First-principles data

triclinic Ni4Bi2Sb2AsP3 in P1; PET-OMat-S (machine-learned potential); unit-cell volume (12 atoms): 215.0 Å³
orthorhombic TiMn5Sn2 in Amm2; PET-OMat-S (machine-learned potential); unit-cell volume (16 atoms): 233.0 Å³
rhombohedral NiMoF6 in R-3; r2SCAN+U; unit-cell volume (hexagonal axes, 24 atoms): 309.4 Å³
rhombohedral KScBi2O6 in R3; r2SCAN meta-GGA; unit-cell volume (hexagonal axes): 451.1 Å³; number of atoms in the cell: 30; volume per atom: 15.04 Å³
rhombohedral PbZrO3 (lead zirconate) in R-3; r2SCAN meta-GGA (remark: doubtful: two programs disagree under PBEsol); unit-cell volume (hexagonal axes): 517.3 Å³; number of formula units Z: 6
Li4BaSb2 in C2/m; DFT (PBEsol); unit-cell volume: 335.5 Å³; number of atoms in the cell: 14
tetragonal Y5CS4 in I4/m; DFT (PBEsol); unit-cell volume: 392.4 Å³; number of formula units Z: 2; volume per atom: 19.62 Å³
triclinic MgMn4O8 in P-1; HSE06 hybrid DFT; unit-cell volume (Z = 1): 143.7 Å³
tetragonal LaZnAlGaSn in P4mm; DFT (PBEsol); unit-cell volume (20 atoms): 430.4 Å³
Sc2GeSiO7 in Cm; DFT (PBE); unit-cell volume (22 atoms): 270.3 Å³
LiRh2Al in Fm-3m; LAK; unit-cell volume: 210.3 Å³; number of atoms in the cell: 16; volume per atom: 13.14 Å³
monoclinic MgCd2HgS4 in Cm; r2SCAN meta-GGA; unit-cell volume: 398.2 Å³; number of formula units Z: 2; volume per atom: 24.89 Å³
Li8Cd4SnPd3 in Pm-3m; MACE-MPA-0 (machine-learned potential); unit-cell volume: 261.8 Å³; number of formula units Z: 1
Hf4CN2 in I4/mmm; HSE06 hybrid DFT; unit-cell volume: 189.8 Å³; number of atoms in the cell: 14
tetragonal PdNi2Tl in P4/mmm; rMS-RPBEl; unit-cell volume: 57.49 Å³; number of formula units Z: 1
Ba2SrTeO6 in R-3; r2SCAN+rVV10; unit-cell volume (hexagonal axes): 471.6 Å³; number of formula units Z: 3
rhombohedral CrIr3 in R-3m; r2SCAN meta-GGA; unit-cell volume (hexagonal axes): 165.4 Å³; number of formula units Z: 3
cubic FeCo3Si8 in Pm-3m; r2SCAN meta-GGA; unit-cell volume: 150.8 Å³; number of formula units Z: 1
V5Si3 in I4/mcm; DFT (PBEsol); unit-cell volume: 405.1 Å³; number of atoms in the cell: 32
cubic Sr2YSbO6 in Fm-3m; DFT (PBE); unit-cell volume: 587.4 Å³; number of atoms in the cell: 40
orthorhombic CaCoIn4 in Pmma; r2SCAN meta-GGA; unit-cell volume (Z = 2): 266.9 Å³; volume per atom: 22.24 Å³
monoclinic Ga3SeS in P2/m; DFT (PBEsol); unit-cell volume: 195.0 Å³; number of formula units Z: 2
rhombohedral Sr2SI2 in R-3m; r2SCAN+D3(BJ); unit-cell volume (hexagonal axes): 554.0 Å³; number of atoms in the cell: 15; volume per atom: 36.93 Å³
TiSiO4 in P2; rigid-ion Morse (force field); unit-cell volume: 279.8 Å³; number of formula units Z: 3
MgZn2In in Amm2; r2SCAN meta-GGA; unit-cell volume: 151.5 Å³; number of atoms in the cell: 8
orthorhombic AgCuSn in Amm2; DFT (PBEsol); unit-cell volume (6 atoms): 108.1 Å³
CuAu-ordered Ga2AsSb in P-4m2; DFT (PBEsol); unit-cell volume: 102.4 Å³; number of atoms in the cell: 4; volume per atom: 25.59 Å³
hexagonal Zr6FeAl2 in P-62m; r2SCAN meta-GGA; unit-cell volume: 182.5 Å³; number of formula units Z: 1
orthorhombic GaAlPSb in P222_1; optB86b-vdW; unit-cell volume (8 atoms): 198.1 Å³; volume per atom: 24.76 Å³
cubic CdMgPtSb in F-43m; r2SCAN+SOC; unit-cell volume: 316.0 Å³; number of atoms in the cell: 16
monoclinic Na2ZnSiO4 (sodium zinc orthosilicate) in Pc; r2SCAN+rVV10; unit-cell volume: 197.1 Å³; number of atoms in the cell: 16
monoclinic NaYSeS in Cm; r2SCAN meta-GGA; unit-cell volume (24 atoms): 579.1 Å³